With Boltzmann equation in r2SCAN+rVV10, we obtain for Si<sub>2</sub>Te [P2/c] (temperature: 300) a mean phonon Γ/ω (r2SCAN+vdW, 300 K) of 0.9 % and a wave-like tunneling fraction of the lattice thermal conductivity at 300 K from the Boltzmann transport equation with r2SCAN of 0.60 %.